wurtzite AgBr (P63mc) by r2SCAN => unit cell volume 121.8 Å³, number of atoms in the cell 4
Bi2TeS2 (R3m, no. 160) by vdW-DF3-opt2 => unit cell volume (hexagonal axes) 427.7 Å³, number of formula units Z 3
LaTaO4 (lanthanum orthotantalate) (P-4m2, no. 115) by CHGNet 0.3.0 (machine-learned potential) => unit cell volume (Z = 1) 76.08 Å³, volume per atom 12.68 Å³
Ba2Sb3AsP2 (P1, no. 1) by PET-OMat-S (machine-learned potential) => unit cell volume 254.1 Å³, number of formula units Z 1
NaPtGe2As (I4mm, no. 107) by r2SCAN => unit cell volume 200.1 Å³, number of formula units Z 2
alpha-sodium vanadium trioxide by MS2 => unit cell volume (40 atoms) 558.4 Å³
TlGaSSe (P3m1, no. 156) by LDA => unit cell volume (8 atoms) 196.6 Å³, volume per atom 24.57 Å³
Lu2GeSe (R-3m, no. 166) by r²SCAN+D3(BJ)-ATM => unit cell volume (hexagonal axes, 12 atoms) 276.3 Å³
ZrMoN2 (R-3m, no. 166) by PBE => unit cell volume (hexagonal axes) 133.2 Å³, number of formula units Z 3, volume per atom 11.10 Å³
Fe2Ga (P21/m, no. 11) by PET-OMat-S (machine-learned potential) => unit cell volume 74.76 Å³, number of formula units Z 2
Hg7Ag2 (P-31m, no. 162) by r2SCAN => unit cell volume 203.9 Å³, number of atoms in the cell 9
Po3Sb2 (R-3m, no. 166) by PET-MAD-S 1.6+D3(BJ) (machine-learned potential) => unit cell volume (hexagonal axes, Z = 3) 508.0 Å³
CsAsTeO6 (P312, no. 149) by r²SCAN+rVV10 => unit cell volume 148.1 Å³, number of atoms in the cell 9
HfZrMoCu (P4mm) by SevenNet-0 (machine-learned potential) (remark: doubtful: it relaxed to a cell whose proportions differ from the given one's by over 8%) => unit cell volume (4 atoms) 72.77 Å³, volume per atom 18.19 Å³
Pb3SnSe4 (C2/m, no. 12) by r²SCAN+rVV10 => unit cell volume (16 atoms) 454.6 Å³
Be3Al2Si6O18 (beryllium aluminium silicate) (P6/mcc, no. 192) by AM05 => unit cell volume 686.7 Å³, number of atoms in the cell 58, volume per atom 11.84 Å³
Al2In2PAs3 (Pm) by RPBE => unit cell volume (8 atoms) 209.7 Å³
NaLiSnTeO6 (R3, no. 146) by SevenNet-l3i5 (machine-learned potential) => unit cell volume (hexagonal axes) 392.7 Å³, number of atoms in the cell 30
In2Te (P-3m1, no. 164) by r2SCAN => unit cell volume (Z = 1) 94.12 Å³
Cs3K2GeO3(NH)(NH2) (Pc, no. 7) by r2SCAN => unit cell volume (Z = 2) 607.0 Å³
Fe6Pd (P4/nmm, no. 129) by r2SCAN => unit cell volume 172.2 Å³, number of atoms in the cell 14
TaMnAl (Imma, no. 74) by r2SCAN => unit cell volume 179.6 Å³, number of formula units Z 4
Ba3Pd4Sb4 (C2/m, no. 12) by r²SCAN+rVV10 => unit cell volume (22 atoms) 595.8 Å³
PtFe3 (R-3m, no. 166) by SOGGA => unit cell volume (hexagonal axes) 150.1 Å³, number of formula units Z 3